* ordered Sc0.8Al0.2N (Immm, #71): OFR2 cell volume V 215.0 Å³, number of atoms in the cell 20
* LiCuS (P6_3/mmc, #194): r2SCAN+rVV10 cell volume 86.88 Å³, number of atoms in the cell 6
* Sr4SSe3 (Pmmm): WC volume of the conventional unit cell 232.9 Å³, number of formula units Z 1, volume per atom 29.11 Å³
* D022 VPt3: optPBE-vdW volume of the conventional unit cell 121.2 Å³, number of formula units Z 2
* Al2SbCl (P-6m2, #187): rev-vdW-DF2 unit cell volume 213.5 Å³, number of atoms in the cell 8
* NiCu (Pmma, #51): HSE12 conventional cell volume (4 atoms) 44.50 Å³
* Hf2CrRh (P4/mmm): GGA-PBEsol unit cell volume (Z = 1) 65.36 Å³
* ordered Mg0.5Zn0.5O (Pna2_1, #33): MACE-MPA-0+D3(BJ) (machine-learned potential) unit cell volume (16 atoms) 191.2 Å³, volume per atom 11.95 Å³
* SrAl2S4 (Fdd2): r²SCAN unit cell volume 1320 Å³, number of atoms in the cell 56
* Ti3CuAu2 (Pmma): r²SCAN cell volume (24 atoms) 383.5 Å³
* La3Bi2Te (Immm, #71): r²SCAN unit-cell volume 432.6 Å³, number of formula units Z 2
* Zr2Ni3Si (P6_3/mmc, #194): r²SCAN cell volume V 167.8 Å³, number of atoms in the cell 12